Simulation summary

trigonal YLuO$_{3}$ (space group #156)
functional: MACE-MPA-0 (machine-learned potential)
unit cell volume: 66.34 Å³
number of formula units Z: 1